compound, space group, system, functional, remark, result
crystalline ZrAlN2 on amorphous HfO2 with 7 O/nm² between them, -, -, r2SCAN with HSE06 band edges, a learned potential made the glass; doubtful, hole barrier 2.317 eV
In2GeS4, Pnma, electrons, r2SCAN+SOC, "The undoped crystal's own electrons and holes change the coefficient by 10 μV/K or more up to 10¹⁸ per cm³ at 900 K, and the second set's often at heavier doping and lower temperature too. Those values hang on the gap, and on giving electrons and holes the same relaxation time. r2SCAN usually makes a gap too narrow. HSE06 gives these bands a gap of 1.30 eV", highest power factor over relaxation time (300 K) 2.4 ×10¹⁰ W/(m K² s); highest power factor over relaxation time (600 K) 8.6 ×10¹⁰ W/(m K² s); highest power factor over relaxation time (900 K) 17 ×10¹⁰ W/(m K² s)